With r2SCAN, we obtain for WCr3 [P4/mmm] a m(W) of -0.68 μ_B.